Simulation summary

Y3Mg2Al9 intermetallic (space group Immm)
functional: PBE
unit cell volume (28 atoms): 569.8 Å³
volume per atom: 20.35 Å³

Cs2CuMnCl6 (cesium copper manganese chloride) (space group P4/nmm)
functional: r2SCAN+U+rVV10
unit cell volume: 511.0 Å³
number of atoms in the cell: 20

AsHgLaO (space group P4/nmm)
functional: r2SCAN+rVV10
unit cell volume (8 atoms): 163.4 Å³
volume per atom: 20.42 Å³

AuCu3 intermetallic (space group Pmmm)
functional: PBEsol
unit cell volume: 51.38 Å³
number of formula units Z: 1
volume per atom: 12.85 Å³

PrFe4P12 (space group Im-3)
functional: PBE
unit cell volume (Z = 2): 477.4 Å³
volume per atom: 14.04 Å³

TaIrO4 (tantalum iridium oxide) (space group C2/m)
functional: PBEsol
unit cell volume: 314.0 Å³
number of formula units Z: 4

Ba3Hf2O7 (space group I4/mmm)
functional: revPBE0
unit cell volume (Z = 2): 384.5 Å³

Y4Rh2Pt (space group R-3m)
functional: r2SCAN
unit cell volume (hexagonal axes, Z = 3): 479.4 Å³

Hg2S2SnTe (space group I4/mmm)
functional: PBEsol
unit cell volume (12 atoms): 289.6 Å³

Ti4InC2P (space group P-6m2)
functional: PET-OMat-S (machine-learned potential)
unit cell volume: 111.4 Å³
number of formula units Z: 1

full-Heusler BiPd2Y
functional: PBEsol
unit cell volume (16 atoms): 319.1 Å³

Ba2RhGe (barium rhodium germanide) (space group P2_1/m)
functional: r2SCAN
unit cell volume (Z = 2): 251.8 Å³

Tl2InI3 (space group Cmmm)
functional: PBEsol
unit cell volume (12 atoms): 421.1 Å³
volume per atom: 35.10 Å³

Ti2NbAl intermetallic (space group I4/mmm)
functional: r2SCAN
unit cell volume (Z = 2): 134.8 Å³

Pt2CuIn4 intermetallic (space group R-3m)
functional: MACE-MPA-0 (machine-learned potential)
unit cell volume (hexagonal axes): 453.4 Å³
number of atoms in the cell: 21

CsCl-type AlIr
functional: PBEsol
unit cell volume (2 atoms): 26.75 Å³

Sc2YN3 (scandium yttrium nitride) (space group P-3m1)
functional: r2SCAN
unit cell volume: 75.09 Å³
number of atoms in the cell: 6

YNiSiN (space group P4/nmm)
functional: r2SCAN+rVV10
unit cell volume: 107.5 Å³
number of formula units Z: 2

BaPtWO6 (barium platinum tungsten oxide) (space group P312)
functional: HSE06
unit cell volume (Z = 1): 137.4 Å³

Ba2SrSO6 (space group Fm-3m)
functional: PET-MAD-S 1.6 (machine-learned potential)
unit cell volume: 544.7 Å³
number of formula units Z: 4
volume per atom: 13.62 Å³

TaNb2N3 (tantalum niobium nitride) (space group Immm)
functional: PBEsol
unit cell volume: 128.2 Å³
number of formula units Z: 2

BrCl2Cu2HgI (space group P1)
functional: HSE06
unit cell volume (Z = 1): 199.9 Å³

Ba6In2NF (space group Fm-3m)
functional: PBEsol
unit cell volume (Z = 4): 1331 Å³

romarchite (OSn)
functional: r2SCAN+rVV10
unit cell volume: 68.53 Å³
number of formula units Z: 2